Pt2NCl in P4_2
functional: PET-OMat-S (machine-learned potential)
volume of the unit cell (16 atoms): 340.9 Å³

Lu-Al compound Lu2Al in Pnma
functional: r2SCAN+rVV10
cell volume V (Z = 4): 285.5 Å³
volume per atom: 23.79 Å³